Simulation summary

| formula | space group | theory | energy of mixing ΔE_mix (reference states: Ba3W2O9 and Ba3Mo2O9, both in space group R-3c) [meV atom⁻¹] | harmonic average of the effective mass of holes over crystal directions [m_e] |
|---|---|---|---|---|
| Ba3MoWO9 | R3c | GGA-PBEsol | -1.025 | 4.616 |